| crystal | space group | system | method | remark | result |
|---|---|---|---|---|---|
| double perovskite Ba2CoWO6 | - | - | r²SCAN+U | - | frequency-pressure slope of the highest phonon mode 5.3 cm-1/GPa; mode Grüneisen parameter γ of the highest optical phonon 0.92; minimum of −∂ln ωi/∂ln V over modes with ωi ≥ 50 cm-1 0.55; K 141 GPa |
| Ba3Ga2As4 | C2/c | - | r²SCAN+rVV10 | - | mean Bader charge on barium atoms 1.34 e; mean Bader charge on gallium atoms 0.61 e; mean Bader charge on arsenic atoms -1.31 e |
| Cs2BaPu3O12 | P-1 | - | r²SCAN+U | - | energy above the convex hull 0.0 meV atom⁻¹; ρ_calc 6.75 g/cm³ |
| Cu2MnCr3Se8 | R-3m | - | r²SCAN with spin–orbit coupling | - | orbital moment per Cu atom (M ∥ c) 0.008 Bohr magnetons; orbital moment of Cu for a-axis magnetisation 0.010 Bohr magnetons |
| In2Al2SbAs3 | P-4m2 | [001] axis strained by +1.5%, remaining dimensions unchanged | PBEsol | without LO-TO splitting | ω_max(Γ) 343 cm⁻¹ |
| Ba8Mg2Au | C2/m | - | r2SCAN | - | C11 20.4 GPa; C12 9.0 GPa; C13 9.2 GPa; C22 21.6 GPa; C23 7.2 GPa; C33 23.4 GPa |
| HfSSe on WSe2 | - | - | r²SCAN+rVV10 with HSE06 band edges | this method failed a lab check: barrier for holes | barrier height for holes going from WSe2 to HfSSe 0.929 eV |
| CaRuO4 | P-1 | - | r2SCAN | - | mean on-site force constant Φii of Ca 104 N/m; mean on-site force constant Φii of Ru 711 N/m; mean on-site force constant Φii of O 221 N/m |
| Sn7SiC4 | P3m1 | - | r2SCAN | - | nearest-neighbor distance averaged over all atoms 2.118 Å; lattice constant a 3.476 Å; c-axis length 25.06 Å; average Sn-site bond length (first coordination sphere) 2.583 Å |
| SnSiO4 | Pmma | - | HSE06 | - | cell volume per atom 21.9 Å³ per atom |
| CoPtS4 | C2/m | - | r²SCAN+rVV10 | - | L* 72; CIELAB a* 0.00; b* -6; chroma (C*ab) 6 |
| InZrS2 | R3m | - | r2SCAN | - | 450 nm reflectance 42 %; 550 nm reflectance 27 %; 633 nm reflectance 15 %; 650 nm reflectance 19 % |